Bi1 In1 Ni2 Zr2 (space group No. 122), temp. 600 K; r2SCAN meta-GGA; phononic part of the thermal conductivity for heat flow along the crystallographic a axis: 5.2 W m⁻¹ K⁻¹; b-axis lattice thermal conductivity: 5.2 W m⁻¹ K⁻¹; lattice thermal conductivity along the c axis: 4.2 W m⁻¹ K⁻¹
Ge1 P1 S1 (space group No. 52), temp. 300 K; r2SCAN+rVV10; κL: 7.9 W m⁻¹ K⁻¹; kL (no isotope scattering): 8.2 W m⁻¹ K⁻¹; κ_lat (grain size 100 nm): 4.4 W m⁻¹ K⁻¹; phonon thermal diffusivity: 4.9 mm²/s; ρc_v: 1.61 MJ/(m³ K); heat-capacity-weighted phonon–phonon linewidth in per cent of frequency: 0.65
Na₂Ni(SeO₄)₂·2H₂O (space group No. 2), temp. 300 K; r2SCAN+U; κL: 2.2 W m⁻¹ K⁻¹; kL (no isotope scattering): 2.2 W m⁻¹ K⁻¹; κ_lat (grain size 100 nm): 1.9 W m⁻¹ K⁻¹; phonon thermal diffusivity: 0.86 mm²/s; ρc_v: 2.52 MJ/(m³ K)
Sr3US6 (space group R-3c), at 300 K; r2SCAN+rVV10; phononic part of the thermal conductivity for heat flow along the crystallographic a axis: 1.8 W m⁻¹ K⁻¹; b-axis lattice thermal conductivity: 1.8 W m⁻¹ K⁻¹; lattice thermal conductivity along the c axis: 1.4 W m⁻¹ K⁻¹
Au3AsS3 (space group R3c), at 300 K; r2SCAN meta-GGA; κL: 0.93 W m⁻¹ K⁻¹; kL (no isotope scattering): 0.94 W m⁻¹ K⁻¹; κ_lat (grain size 100 nm): 0.76 W m⁻¹ K⁻¹; phonon thermal diffusivity: 0.55 mm²/s; ρc_v: 1.71 MJ/(m³ K); heat-capacity-weighted phonon–phonon linewidth in per cent of frequency: 1.4
Zn₃As₂O₆ (zinc orthoarsenite) (space group No. 55), temp. 300 K; r2SCAN meta-GGA; κL: 2.0 W m⁻¹ K⁻¹; kL (no isotope scattering): 2.1 W m⁻¹ K⁻¹; κ_lat (grain size 100 nm): 1.5 W m⁻¹ K⁻¹; phonon thermal diffusivity: 0.99 mm²/s; ρc_v: 2.06 MJ/(m³ K); heat-capacity-weighted phonon–phonon linewidth in per cent of frequency: 4.0
B4 Ba1 S7 (space group No. 31), temp. 600 K; r2SCAN meta-GGA; phononic part of the thermal conductivity for heat flow along the crystallographic a axis: 2.3 W m⁻¹ K⁻¹; b-axis lattice thermal conductivity: 3.3 W m⁻¹ K⁻¹; lattice thermal conductivity along the c axis: 3.5 W m⁻¹ K⁻¹
1T-zirconium ditelluride (space group No. 164), temp. 600 K; r2SCAN+rVV10 (remark: metallic, and in good metals electrons carry most of the heat; by PBEsol + spin-orbit coupling, their part is 13 W/(m K) at 300 K; the lattice part leaves out scattering by electrons, so may be too high); κL: 3.1 W m⁻¹ K⁻¹; kL (no isotope scattering): 3.1 W m⁻¹ K⁻¹; κ_lat (grain size 100 nm): 2.4 W m⁻¹ K⁻¹; phonon thermal diffusivity: 2.3 mm²/s; ρc_v: 1.33 MJ/(m³ K); heat-capacity-weighted phonon–phonon linewidth in per cent of frequency: 3.4
Mg3MnO4 (space group Pmmm), at 300 K; r2SCAN+U; phononic part of the thermal conductivity for heat flow along the crystallographic a axis: 22 W m⁻¹ K⁻¹; b-axis lattice thermal conductivity: 18 W m⁻¹ K⁻¹; lattice thermal conductivity along the c axis: 17 W m⁻¹ K⁻¹
Mn₃Si₂Te₆ (manganese silicon telluride) (space group No. 163), temp. 600 K; r2SCAN+rVV10; κL: 0.75 W m⁻¹ K⁻¹; kL (no isotope scattering): 0.75 W m⁻¹ K⁻¹; κ_lat (grain size 100 nm): 0.66 W m⁻¹ K⁻¹; phonon thermal diffusivity: 0.50 mm²/s; ρc_v: 1.49 MJ/(m³ K); heat-capacity-weighted phonon–phonon linewidth in per cent of frequency: 6.5
I₂O₅ (iodine pentoxide) (space group No. 14), temp. 300 K; r2SCAN+rVV10; κL: 1.4 W m⁻¹ K⁻¹; kL (no isotope scattering): 1.4 W m⁻¹ K⁻¹; κ_lat (grain size 100 nm): 1.3 W m⁻¹ K⁻¹; phonon thermal diffusivity: 0.66 mm²/s; ρc_v: 2.16 MJ/(m³ K); heat-capacity-weighted phonon–phonon linewidth in per cent of frequency: 4.0
Ba3 S6 U1 V1 (space group No. 167), temp. 600 K; r2SCAN+rVV10; κL: 1.0 W m⁻¹ K⁻¹; kL (no isotope scattering): 1.0 W m⁻¹ K⁻¹; κ_lat (grain size 100 nm): 0.82 W m⁻¹ K⁻¹; phonon thermal diffusivity: 0.64 mm²/s; ρc_v: 1.59 MJ/(m³ K); heat-capacity-weighted phonon–phonon linewidth in per cent of frequency: 4.9
chlorspodiosite (Ca₂(PO₄)Cl), temp. 300 K; r2SCAN meta-GGA; phononic part of the thermal conductivity for heat flow along the crystallographic a axis: 2.2 W m⁻¹ K⁻¹; b-axis lattice thermal conductivity: 3.9 W m⁻¹ K⁻¹; lattice thermal conductivity along the c axis: 2.4 W m⁻¹ K⁻¹
Bi1 Co1 O6 Se1 (space group No. 163), temp. 600 K; r2SCAN+U; phononic part of the thermal conductivity for heat flow along the crystallographic a axis: 4.4 W m⁻¹ K⁻¹; b-axis lattice thermal conductivity: 4.4 W m⁻¹ K⁻¹; lattice thermal conductivity along the c axis: 3.0 W m⁻¹ K⁻¹
BiCrNbO6 (space group Cmm2), at 600 K; r2SCAN+U; phononic part of the thermal conductivity for heat flow along the crystallographic a axis: 2.3 W m⁻¹ K⁻¹; b-axis lattice thermal conductivity: 2.2 W m⁻¹ K⁻¹; lattice thermal conductivity along the c axis: 2.5 W m⁻¹ K⁻¹
Hf2ZrN4 (space group Cmcm), at 600 K; r2SCAN meta-GGA; phononic part of the thermal conductivity for heat flow along the crystallographic a axis: 8.9 W m⁻¹ K⁻¹; b-axis lattice thermal conductivity: 4.6 W m⁻¹ K⁻¹; lattice thermal conductivity along the c axis: 4.0 W m⁻¹ K⁻¹
Ca4 Ni1 O6 (space group No. 167), temp. 300 K; r2SCAN+U; κL: 5.3 W m⁻¹ K⁻¹; kL (no isotope scattering): 5.3 W m⁻¹ K⁻¹; κ_lat (grain size 100 nm): 4.2 W m⁻¹ K⁻¹; phonon thermal diffusivity: 1.9 mm²/s; ρc_v: 2.74 MJ/(m³ K); heat-capacity-weighted phonon–phonon linewidth in per cent of frequency: 1.6
diopside-type CaMgGe₂O₆, temp. 600 K; r2SCAN meta-GGA; phononic part of the thermal conductivity for heat flow along the crystallographic a axis: 2.8 W m⁻¹ K⁻¹; b-axis lattice thermal conductivity: 2.5 W m⁻¹ K⁻¹; lattice thermal conductivity along the c axis: 3.8 W m⁻¹ K⁻¹
Bi2 Cl1 Nd1 O4 (space group No. 123), temp. 300 K; r2SCAN meta-GGA; κL: 5.7 W m⁻¹ K⁻¹; kL (no isotope scattering): 5.7 W m⁻¹ K⁻¹; κ_lat (grain size 100 nm): 4.4 W m⁻¹ K⁻¹; phonon thermal diffusivity: 2.8 mm²/s; ρc_v: 2.04 MJ/(m³ K); heat-capacity-weighted phonon–phonon linewidth in per cent of frequency: 3.1
Na₂SiO₃ (sodium metasilicate) (space group No. 36), temp. 600 K; r2SCAN meta-GGA; κL: 3.0 W m⁻¹ K⁻¹; kL (no isotope scattering): 3.0 W m⁻¹ K⁻¹; κ_lat (grain size 100 nm): 2.6 W m⁻¹ K⁻¹; phonon thermal diffusivity: 1.0 mm²/s; ρc_v: 2.93 MJ/(m³ K); heat-capacity-weighted phonon–phonon linewidth in per cent of frequency: 6.0
TaPt2 (space group Cmcm), at 600 K; r2SCAN meta-GGA (remark: metallic, and in good metals electrons carry most of the heat; by r2SCAN, their part is 32 W/(m K) at 300 K; the lattice part leaves out scattering by electrons, so may be too high); phononic part of the thermal conductivity for heat flow along the crystallographic a axis: 1.4 W m⁻¹ K⁻¹; b-axis lattice thermal conductivity: 1.4 W m⁻¹ K⁻¹; lattice thermal conductivity along the c axis: 1.4 W m⁻¹ K⁻¹
Ba1 Cu1 F1 O4 P1 (space group No. 19), temp. 600 K; r2SCAN meta-GGA; phononic part of the thermal conductivity for heat flow along the crystallographic a axis: 0.89 W m⁻¹ K⁻¹; b-axis lattice thermal conductivity: 1.3 W m⁻¹ K⁻¹; lattice thermal conductivity along the c axis: 1.2 W m⁻¹ K⁻¹
AgNi2TeO6 (space group P1), at 600 K; r2SCAN+U; κL: 2.7 W m⁻¹ K⁻¹; kL (no isotope scattering): 2.7 W m⁻¹ K⁻¹; κ_lat (grain size 100 nm): 2.1 W m⁻¹ K⁻¹; phonon thermal diffusivity: 0.79 mm²/s; ρc_v: 3.42 MJ/(m³ K); heat-capacity-weighted phonon–phonon linewidth in per cent of frequency: 4.9
TbFeO3 (space group Pnma), at 600 K; r2SCAN+U; κL: 3.0 W m⁻¹ K⁻¹; kL (no isotope scattering): 3.0 W m⁻¹ K⁻¹; κ_lat (grain size 100 nm): 2.4 W m⁻¹ K⁻¹; phonon thermal diffusivity: 0.87 mm²/s; ρc_v: 3.43 MJ/(m³ K); heat-capacity-weighted phonon–phonon linewidth in per cent of frequency: 5.4